Task: estimate the r2SCAN shifted to the HSE06 gap result for Ba2MgO3 (space group C2/c).
Answer: long-wavelength refractive index 1.88, clamped-ion dielectric permittivity ε(∞) 3.53, real part of the complex refractive index at 589 nm 1.91, static electronic birefringence 0.014, birefringence value (Δn) at λ = 589 nm 0.015 and Abbe value 36